{"formula": "Zr4Ru2In5", "sg": "P2/m", "xc": "r2SCAN", "density of states at the Fermi level [per eV per atom]": 0.56}
{"formula": "intermetallic ScAgAu₃", "sg": "Cm", "xc": "r2SCAN", "density of states at the Fermi level [per eV per atom]": 0.29}
{"formula": "intermetallic Ti₂VRh₉", "sg": "P4/mmm", "xc": "r2SCAN", "density of states at the Fermi level [per eV per atom]": 0.64}
{"formula": "ErTiGe (erbium titanium germanide)", "sg": "P4/nmm", "xc": "r2SCAN", "density of states at the Fermi level [per eV per atom]": 0.39}
{"formula": "intermetallic Y₃Ir₈Zn", "sg": "R3m", "xc": "r2SCAN", "density of states at the Fermi level [per eV per atom]": 0.90}
{"formula": "YB₂C₂", "sg": "I4/mcm", "xc": "r2SCAN", "density of states at the Fermi level [per eV per atom]": 0.15}
{"formula": "intermetallic YHgIn₂", "sg": "P4/mmm", "xc": "r2SCAN", "density of states at the Fermi level [per eV per atom]": 0.32}
{"formula": "Mg3Au2In", "sg": "Pmc21", "xc": "r2SCAN", "density of states at the Fermi level [per eV per atom]": 0.27}
{"formula": "Hf₂VPtN (hafnium vanadium platinum nitride)", "sg": "P4/mmm", "xc": "r2SCAN", "density of states at the Fermi level [per eV per atom]": 0.16}
{"formula": "intermetallic MgHg₂", "sg": "I4/mmm", "xc": "r2SCAN", "density of states at the Fermi level [per eV per atom]": 0.25}
{"formula": "intermetallic Ca₂NiIn₂", "sg": "C2/m", "xc": "r2SCAN", "density of states at the Fermi level [per eV per atom]": 0.60}
{"formula": "intermetallic NiIrPt", "sg": "P4mm", "xc": "r2SCAN", "density of states at the Fermi level [per eV per atom]": 0.75}
{"formula": "Ba8Bi5S", "sg": "I-4", "xc": "r²SCAN+rVV10", "density of states at the Fermi level [per eV per atom]": 0.62}
{"formula": "body-centered cubic Ta", "xc": "r2SCAN", "density of states at the Fermi level [per eV per atom]": 1.23}
{"formula": "Y3ScMg12", "sg": "P4/mmm", "xc": "r2SCAN", "density of states at the Fermi level [per eV per atom]": 0.82}
{"formula": "intermetallic SrPtGa₆", "sg": "P4/mmm", "xc": "r2SCAN", "density of states at the Fermi level [per eV per atom]": 0.26}